First-principles data

Formula & Symmetry & Method & Result \\
\hline
ZnCoO2 & Pmc21 & r²SCAN+U & unit-cell volume 95.20 Å³; number of formula units Z 2 \\
Hg3 Mg1 Te4 & Pm & PBEsol & volume of the unit cell 274.6 Å³; number of formula units Z 1 \\
Ag2GeO3 & Cmc21 & PBE & unit cell volume 361.8 Å³; number of atoms in the cell 24 \\
Ge1 Se2 & Fdd2 & PET-OMat-S (machine-learned potential) & cell volume V 2454 Å³; number of formula units Z 24 \\
rhombohedral WS2 & - & GFN1-xTB (tight binding) & unit cell volume (hexagonal axes) 152.5 Å³; number of formula units Z 3 \\
Co1 F6 Fe1 & C2/m & r²SCAN+U & unit cell volume (Z = 4) 416.0 Å³; volume per atom 13.00 Å³ \\
Ag1 Au15 In4 & P4/mmm & r2SCAN & volume of the conventional unit cell 364.2 Å³; number of atoms in the cell 20 \\
Cu5 Ga3 Sc2 & Cmc21 & r2SCAN & unit cell volume (Z = 4) 583.2 Å³ \\
As1 B1 Si2 & I-42d & r2SCAN & unit cell volume 259.7 Å³; number of atoms in the cell 16 \\
Ba1 Hf2 La1 O6 & P4/mmm & PBEsol & unit cell volume 140.6 Å³; number of formula units Z 1 \\
Ni2 O15 Sr5 V3 & P-3m1 & PBE+U & unit cell volume (Z = 1) 306.8 Å³ \\
O6 Pb1 Sr2 Ti1 & P4mm & PBEsol & volume of the conventional unit cell (10 atoms) 139.5 Å³ \\
In2 S4 Se1 & I4/m & HSE06 & unit-cell volume (14 atoms) 352.6 Å³ \\
B4 Ni1 & R-3m & r2SCAN & conventional cell volume (hexagonal axes, 15 atoms) 109.1 Å³; volume per atom 7.275 Å³ \\
dhcp Al & - & LDA & volume of the conventional unit cell 62.76 Å³; number of atoms in the cell 4 \\
L12 PtFe3 & - & PBEsol & unit-cell volume (4 atoms) 49.55 Å³ \\
O6 Rb4 & Fdd2 & r2SCAN & unit cell volume 1600 Å³; number of atoms in the cell 80; volume per atom 20.00 Å³ \\
CuAu-I ordered In0.5Ga0.5As & P-4m2 & r2SCAN & unit cell volume 102.2 Å³; number of atoms in the cell 4 \\
Ag8 B8 O31 Se1 Zn16 & Cm & r²SCANh & conventional cell volume 1353 Å³; number of atoms in the cell 128 \\
Nb1 Ti1 & Cmmm & PBE & unit cell volume (Z = 2) 70.36 Å³ \\
CrB-type NbB & - & PET-OMAD-S (machine-learned potential) & unit cell volume 89.89 Å³; number of formula units Z 4 \\
Ge3 O8 Si1 & P-4 & HSE06 & unit-cell volume 193.4 Å³; number of formula units Z 1 \\
In2 Mg1 S1 Se1 Te2 & P1 & r2SCAN & unit cell volume 222.4 Å³; number of atoms in the cell 7 \\
Th2Cu2Au & P4/mbm & r2SCAN & cell volume (Z = 2) 215.1 Å³ \\
Ga2 Mg2 S2 Se3 & P-3m1 & r²SCAN+D3(BJ) & cell volume (9 atoms) 196.5 Å³; volume per atom 21.84 Å³ \\
B1 Cu3 S4 & I-42m & HSE06 & volume of the unit cell (16 atoms) 254.0 Å³ \\
C3 Ti2 W2 & R-3m & r2SCAN & volume of the unit cell (hexagonal axes) 232.3 Å³; number of formula units Z 3 \\
Ge1 Sc2 Te4 & C2/m & r²SCAN+rVV10 & volume of the unit cell (Z = 2) 412.6 Å³ \\
wurtzite BSb & - & r²SCAN+D3(BJ) & cell volume V 71.16 Å³; number of atoms in the cell 4 \\
Ba1 Ge4 O6 Sr1 & Amm2 & SevenNet-l3i5 (machine-learned potential) & unit cell volume (24 atoms) 442.7 Å³; volume per atom 18.45 Å³ \\
Co2 Ni1 Pd1 Pt2 & P4mm & LDA & cell volume V 74.83 Å³; number of formula units Z 1; volume per atom 12.47 Å³ \\
Mg1 N4 Zr3 & I4/mmm & r2SCAN & cell volume 373.8 Å³; number of atoms in the cell 32; volume per atom 11.68 Å³ \\